Q: What does MACE-MPA-0 (machine-learned potential) give for YRhPO in P4/nmm?
A: The cell volume is 124.5 Å³, the number of formula units Z is 2 and the volume per atom is 15.56 Å³.